First-principles data

formula; space group; functional; result
La3Tl4Sn2; No. 12; r2SCAN meta-GGA; "lattice parameter a 12.46 Å; unit-cell parameter b 4.789 Å; lattice constant c 9.493 Å; volumetric mass density 8.834 g/cm^3; mean distance to the closest neighbouring atom 3.068 Å; β (conventional cell) 102.4 deg"
BaPb2S3; No. 71; r2SCAN meta-GGA; r²SCAN energy gap without spin-orbit interaction 1.90 eV
Na3PuHf2Te6; No. 12; r2SCAN+rVV10; volume 29.1 Å³ per atom
SrB5O7F3; No. 36; r2SCAN meta-GGA; "ratio of bulk to shear moduli (K/G) 1.12; longitudinal speed of sound 5.42 km s⁻¹; transverse wave speed cT 3.46 km s⁻¹; average sound speed v_avg 3.80 km s⁻¹; Debye temperature (ΘD) 510 K; minimum lattice thermal conductivity 1.4 W/m·K"